Computed values

r2SCAN meta-GGA predicts that Zn3AgLa4 [P4/mmm, no. 123] has an ε′(633 nm) of -5.3 and an ε2 at 633 nm of 19.

r2SCAN meta-GGA gives KLaPdO3 [C2/m] an E_f of -2.18 eV per atom.

r²SCAN+rVV10 with HSE06 band edges gives Y-site La (La_{Y}) in Y2Se3 [Fddd, no. 70] (Wyckoff site 16g, x = 0.12, y = 0.12, z = 0.38, growth conditions minimizing the defect's E_form) a formation energy ΔEf with the Fermi level at the center of the bandgap of 0.58 eV.

r²SCAN+rVV10 predicts that RbCaF3(100) [Pm-3m] with a MgSe2(100) [Pa-3] overlayer has an interface separation energy of 0.52 J/m^2, a minimum atom–atom distance between film and substrate of 1.97 Å and an interface dipole of 2.19 eV.

r2SCAN meta-GGA gives Sn2S3O12 [P-1, no. 2] an effective mass mn* for electrons 15° away from the c axis of 1.6 m_e, an effective electron mass at 15° to the a* axis of 3.1 m_e and an effective electron mass along a direction 8° from [010] of 6.3 m_e.

HSE06+BSE gives ordered Cs0.5Rb0.5Al0.5Ga0.5S2 [C2, no. 5] an EB of the lowest-lying direct exciton of 0.618 eV and an index of refraction at 589 nm (excitons included) of 2.097.

r²SCAN+rVV10 predicts that ordered WTe1.5Se0.5 [Cm, no. 8] has a conduction-band effective mass of 0.49 m_e.

r²SCAN+rVV10 predicts that a SnSe2/WTeSe van der Waals heterostructure has an interlayer binding energy of 15.27 meV/Å², an interface spacing of 3.485 Å and an interface dipole of 0.099 eV.

r²SCAN+rVV10 gives a MoSeS/ZrSe2 van der Waals heterostructure an interlayer binding energy of 15.6 meV/Å², an interface spacing of 3.36 Å and an interface dipole of -0.0176 eV.

r2SCAN meta-GGA predicts that UCsO3Cl [P2_1/m, no. 11] has a conduction-band effective mass of 22.00 m_e.

r2SCAN meta-GGA predicts that Ca2VAsO7 [Cm] (+1% uniaxial strain along [100]) has a first-shell V bond distance (max.) of 1.788 Å and a mean transverse normal strain of -0.344 %.

r2SCAN meta-GGA predicts that Mo2YSbO9 [C2/c, no. 15] has an electron effective mass mn* (density of states) of 3.4 m_e, an electron effective density of states (Nc) at 300 K of 1.5e+20 cm^-3, a spacing of the two lowest CBs of 0.03 eV, a hole mass of 14 m_e, a mdh* of 9.1 m_e and a valence band effective density of states Nv at 300 K of 6.9e+20 cm^-3.

DD-RSH-CAM predicts that Zr-site Nb (Nb_{Zr}) in ZrMg4N4 [P-1, no. 2] has a (+1/0) charge transition level above the VBM of 2.83 eV and a (+1/0) charge transition level below the CBM of 0.03 eV.

r²SCAN+rVV10 shifted to the HSE06 gap gives BiCaSrI [R-3m, no. 166] a calculated offset of the absorption onset above the band gap of 0.10 eV, a photon energy hν at the 10 per micron onset of direct absorption of 2.70 eV, a direct absorption coefficient at 589 nm of 0.00 per μm and a photovoltaic efficiency limit of a 0.5 μm film from direct optical transitions of 11.0 %.

r²SCAN+rVV10 with HSE06 band edges gives C on As's site in BaAgAs [P63/mmc] (in the growth that favours it most) a defect formation energy ΔHD,q (q = 0, EF = EV) of 3.63 eV and a defect formation energy ΔHD,q (q = -1, EF = EV) of 3.64 eV.

Experimentally, LaCoO3 (R-3c) has a density of 7.3 g/cm³ (perovskite, from unit-cell volume). r²SCAN+U predicts that LaCoO3 [R-3c] has a ΔE_hull of 0.0 meV/atom and a ρ of 7.31 g/cm³.

HSE06, on the structure from r²SCAN+U predicts that MgCrP2O7 [C2] has a clamped-ion dielectric permittivity ε(∞) of 2.81.

r²SCAN+SOC gives chalcopyrite AgInS2 [I-42d] (remark: The undoped crystal's own electrons and holes change the coefficient by 10 μV/K or more up to 10¹⁸ per cm³ at 900 K, and the second set's often at heavier doping and lower temperature too. Those values hang on the gap, and on giving electrons and holes the same relaxation time. r2SCAN usually makes a gap too narrow. HSE06 gives these bands a gap of 1.48 eV) an intrinsic carrier concentration ni at T = 600 K of 8.3e+15 cm^-3 and an intrinsic carrier concentration ni at T = 900 K of 2.6e+17 cm^-3.

r2SCAN meta-GGA predicts that InZnSr2 [P4/mmm, no. 123] has an ε′(633 nm) of -6.5 and an ε2 at 633 nm of 12.

vdW-DF3-opt1 predicts that Ta3MoCo3Al [P-6m2] has a N(E) within ~0.2 eV of EF of 0.810 states/eV per atom.

r2SCAN meta-GGA gives C13H21NO2S2 [P21] a r²SCAN bandgap excluding SOC of 4.21 eV.

r2SCAN meta-GGA gives In3Sr4Ge [Pmm2, no. 25] a plasma frequency of 1.39 eV, a vF,rms of 3.03 ×10⁵ m/s, a ρλ of 89.2 ×10⁻¹⁶ Ω m², a ħω_p,min of 0.48 eV, a ħω_p (max) of 1.93 eV and a ρλ product along the best axis of 50.1 ×10⁻¹⁶ Ω m².

r2SCAN meta-GGA gives the (0001) facet of Cr2GeC MAX phase (terminated by Ge over Cr) a WF of 5.36 eV.

r²SCAN+rVV10 gives non-crystalline In0.51Ge0.29W0.2Ox (remark: a learned potential made the glass) an average Born effective charge of Ge of 3.56 e, an average Born effective charge of In of 3.52 e, an average Born effective charge of O of -2.01 e and an average Born effective charge of W of 5.40 e.

r²SCAN+SOC gives p-type transport in Zn2OSe [I-42d, no. 122] (remark: The undoped crystal's own electrons and holes change the coefficient by 10 μV/K or more up to 10¹⁸ per cm³ at 900 K, and the second set's often at heavier doping and lower temperature too. Those values hang on the gap, and on giving electrons and holes the same relaxation time. r2SCAN usually makes a gap too narrow. HSE06 gives these bands a gap of 1.80 eV) a Seebeck coefficient at 900 K and a carrier concentration of 1e+18 cm⁻³ of 697 μV K⁻¹, a Seebeck coefficient at 900 K and a carrier concentration of 1e+19 cm⁻³ of 600 μV K⁻¹, a Seebeck coefficient at 900 K and a carrier concentration of 1e+20 cm⁻³ of 403 μV K⁻¹ and a Seebeck coefficient at 900 K and a carrier concentration of 1e+21 cm⁻³ of 212 μV K⁻¹.

r2SCAN meta-GGA gives Y4Ni11In20 [C2/m] a 5p orbital population per In atom (occupied states) of 2.2 and a mean energy of the filled indium 5p states measured from the Fermi level of -3.36 eV.

r²SCAN+rVV10 gives ErPrK2Se4 [P2/m, no. 10] an E_f of -2.03 eV per atom.

r2SCAN meta-GGA gives WC on In2AsP(110) a specific interfacial energy of 2.15 J/m^2.

HSE06 hybrid DFT predicts that Te substituting for S (site 1 of 3) in Ag3AsS4 [Pmn21] (1 in 16) has a calculated widest band gap in the vicinity of the Fermi level of 1.313 eV and a calculated gap between the highest occupied and lowest unoccupied levels of 1.313 eV.

HSE06 hybrid DFT predicts that ordered Mg0.25Cd0.75Te [I-42m, no. 121] (+1.5% (110) biaxial strain) has a unit-cell parameter a of 6.542 Å, a unit-cell edge length c of 13.27 Å, a ρ of 5.099 g/cm³, a mean nearest-neighbor separation of 2.827 Å, a minimum distance from Cd to its nearest neighbors of 2.851 Å and a first-shell Cd bond distance (max.) of 2.866 Å.

r2SCAN meta-GGA gives FeCrY2 [R3m, no. 160] a maximum ρλ over the transport axes of 451 ×10⁻¹⁶ Ω m².

r2SCAN meta-GGA gives C14H12AgN3O5 [P-1, no. 2] a r²SCAN bandgap excluding SOC of 2.44 eV.